DFT results

Nb$_{4}$Ru$_{5}$Ir$_{4}$ (#87) by r2SCAN => energy above the ground-state hull 89 meV/atom, cohesive energy E$_{c}$ 6.96 eV atom⁻¹, total DOS at the Fermi energy 0.61 per eV per atom, unrenormalised electronic heat capacity coefficient 18.7 mJ/(mol K²), crystal density 14.01 g/cc, ΔE$_{f}$ with SOC -0.368 eV atom⁻¹
V$_{7}$Co (#139) by r2SCAN => energy above the ground-state hull 12 meV/atom, cohesive energy E$_{c}$ 4.75 eV atom⁻¹, total DOS at the Fermi energy 0.91 per eV per atom, unrenormalised electronic heat capacity coefficient 17.28 mJ/(mol K²), crystal density 6.76 g/cc
Ca$_{2}$NiPd$_{3}$Ga$_{4}$ (#115) by r2SCAN => energy above the ground-state hull 44 meV/atom, cohesive energy E$_{c}$ 3.91 eV atom⁻¹, total DOS at the Fermi energy 0.57 per eV per atom, unrenormalised electronic heat capacity coefficient 13.5 mJ/(mol K²), crystal density 6.72 g/cc
CaLa$_{2}$Mg$_{5}$ (#139) by r2SCAN => energy above the ground-state hull 63 meV/atom, cohesive energy E$_{c}$ 2.39 eV atom⁻¹, total DOS at the Fermi energy 0.77 per eV per atom, unrenormalised electronic heat capacity coefficient 14.48 mJ/(mol K²), crystal density 3.16 g/cc
ZrTi$_{2}$Ni$_{3}$PdAs$_{4}$ (#6) by r2SCAN => energy above the ground-state hull 23 meV/atom, cohesive energy E$_{c}$ 4.85 eV atom⁻¹, total DOS at the Fermi energy 0.17 per eV per atom, unrenormalised electronic heat capacity coefficient 4.3 mJ/(mol K²), crystal density 7.42 g/cc
Y$_{5}$MgRh$_{6}$ (#71) by r2SCAN => energy above the ground-state hull 0.0 meV/atom, cohesive energy E$_{c}$ 5.40 eV atom⁻¹, total DOS at the Fermi energy 0.31 per eV per atom, unrenormalised electronic heat capacity coefficient 8.9 mJ/(mol K²), crystal density 7.87 g/cc
La$_{6}$BiO$_{12}$ (#148) by r2SCAN => energy above the ground-state hull 36 meV/atom, cohesive energy E$_{c}$ 6.28 eV atom⁻¹, total DOS at the Fermi energy 0.51 per eV per atom, unrenormalised electronic heat capacity coefficient 23.0 mJ/(mol K²), crystal density 6.51 g/cc, ΔE$_{f}$ with SOC -3.102 eV atom⁻¹
Ca$_{3}$Pd$_{2}$Cu$_{7}$ (#166) by r2SCAN => energy above the ground-state hull 64 meV/atom, cohesive energy E$_{c}$ 3.71 eV atom⁻¹, total DOS at the Fermi energy 0.42 per eV per atom, unrenormalised electronic heat capacity coefficient 11.8 mJ/(mol K²), crystal density 6.61 g/cc
NbRuPd$_{2}$ (#51) by r2SCAN => energy above the ground-state hull 76 meV/atom, cohesive energy E$_{c}$ 5.52 eV atom⁻¹, total DOS at the Fermi energy 0.61 per eV per atom, unrenormalised electronic heat capacity coefficient 5.76 mJ/(mol K²), crystal density 11.15 g/cc
Ca$_{2}$Pd$_{6}$Sb$_{3}$ (#189) by r2SCAN => energy above the ground-state hull 67 meV/atom, cohesive energy E$_{c}$ 3.99 eV atom⁻¹, total DOS at the Fermi energy 0.27 per eV per atom, unrenormalised electronic heat capacity coefficient 6.9 mJ/(mol K²), crystal density 7.81 g/cc, ΔE$_{f}$ with SOC -0.675 eV atom⁻¹
Zr$_{10}$MoBi$_{5}$ (#97) by r2SCAN => energy above the ground-state hull 18 meV/atom, cohesive energy E$_{c}$ 5.00 eV atom⁻¹, total DOS at the Fermi energy 0.81 per eV per atom, unrenormalised electronic heat capacity coefficient 30.6 mJ/(mol K²), crystal density 9.23 g/cc, ΔE$_{f}$ with SOC -0.344 eV atom⁻¹
Mg$_{3}$Ag$_{4}$ (#139) by r2SCAN => energy above the ground-state hull 61 meV/atom, cohesive energy E$_{c}$ 2.50 eV atom⁻¹, total DOS at the Fermi energy 0.29 per eV per atom, unrenormalised electronic heat capacity coefficient 4.83 mJ/(mol K²), crystal density 6.56 g/cc
Y$_{2}$RuInC (#123) by r2SCAN => energy above the ground-state hull 0.0 meV/atom, cohesive energy E$_{c}$ 5.44 eV atom⁻¹, total DOS at the Fermi energy 0.54 per eV per atom, unrenormalised electronic heat capacity coefficient 6.35 mJ/(mol K²), crystal density 6.80 g/cc
SrCa$_{6}$Zn$_{2}$ (#12) by r2SCAN => energy above the ground-state hull 41 meV/atom, cohesive energy E$_{c}$ 1.99 eV atom⁻¹, total DOS at the Fermi energy 0.92 per eV per atom, unrenormalised electronic heat capacity coefficient 19.62 mJ/(mol K²), crystal density 2.36 g/cc
Cr$_{7}$Mn (#166) by r2SCAN => energy above the ground-state hull 18 meV/atom, cohesive energy E$_{c}$ 3.44 eV atom⁻¹, total DOS at the Fermi energy 0.31 per eV per atom, unrenormalised electronic heat capacity coefficient 5.84 mJ/(mol K²), crystal density 6.59 g/cc
ScNi$_{2}$B$_{2}$C (#139) by r2SCAN => energy above the ground-state hull 0.0 meV/atom, cohesive energy E$_{c}$ 6.09 eV atom⁻¹, total DOS at the Fermi energy 0.54 per eV per atom, unrenormalised electronic heat capacity coefficient 7.68 mJ/(mol K²), crystal density 5.43 g/cc